First-principles data

| Formula | Symmetry | Method | Calculated direct band gap [eV] |
|---|---|---|---|
| C4O2Se4 | P21/c, monoclinic | LDA | 2.465 |